First-principles data

HSE06 run on 4H-SiC [P63mc], N-vacancy pair (N(C)–Va(Si)) (remark: N_C–v_Si can rearrange into a lower defect; v_Si can rearrange into a lower defect) finished: binding energy (positive if they attract) (N_C(+1) + v_Si(0) → N_C–v_Si(+1)) = 0.48 eV, binding energy (positive if they attract) (N_C(+1) + v_Si(-1) → N_C–v_Si(0)) = 1.75 eV, binding energy (positive if they attract) (N_C(+1) + v_Si(-2) → N_C–v_Si(-1)) = 2.72 eV, binding energy (positive if they attract) (N_C(+1) + v_Si(-3) → N_C–v_Si(-2)) = 3.10 eV
r2SCAN run on MgO [Fm-3m], Al on Mg's site next to Ti on Mg's site finished: binding energy (positive if they attract) (Al_Mg(+1) + Ti_Mg(+2) → Al_Mg–Ti_Mg(+3)) = -0.83 eV, binding energy (positive if they attract) (Al_Mg(+1) + Ti_Mg(+1) → Al_Mg–Ti_Mg(+2)) = -0.40 eV, binding energy (positive if they attract) (Al_Mg(+1) + Ti_Mg(0) → Al_Mg–Ti_Mg(+1)) = 0.00 eV